First-principles data

[DFT (r2SCAN)] Co2Al9 (P21/c), dilute Pd solute (remark: it replaces Co; with a chemical potential of -1.56 eV for the replaced atom): heat of solution from its element = -1.91 eV